DFT (r2SCAN) gives Sn6Al2PN (space group C2/m) a cell volume (20 atoms) of 439.7 Å³. PET-OMat-S (machine-learned potential) predicts that Ti2As (space group Pnma) has a cell volume (Z = 4) of 193.3 Å³. DFT-LDA predicts that ZrK2ClI3Br2 (space group Cm, #8) has a cell volume (18 atoms) of 594.9 Å³. r2SCAN+rVV10 predicts that GaBiO3 (space group P2_1/c, #14) has a cell volume of 276.1 Å³ and a number of formula units Z of 4. DFT (r2SCAN) predicts that NaBaAs (space group P4/nmm) has a cell volume of 181.6 Å³ and a number of atoms in the cell of 6. r2SCAN+rVV10 predicts that YOBr (space group P4/nmm, #129) has a cell volume of 120.7 Å³ and a number of formula units Z of 2. DFT (r2SCAN) predicts that Li17NaO9 (space group Imm2, #44) has a cell volume (54 atoms) of 451.4 Å³. hybrid DFT (HSE06) gives full-Heusler SnNi2Nb a cell volume (Z = 4) of 230.6 Å³. DFT (r2SCAN) gives Ba5C2F2 (space group C2/m) a cell volume (18 atoms) of 599.8 Å³. DFT-LDA predicts that CdAu2SiTe4 (space group I-42m, #121) has a cell volume of 473.6 Å³, a number of formula units Z of 2 and a volume per atom of 29.60 Å³. DFT-LDA gives VGeAs (space group I4mm) a cell volume (Z = 2) of 84.66 Å³. DFT (r2SCAN) predicts that CaFe2O4-type Y2SrO4 has a cell volume (28 atoms) of 409.4 Å³.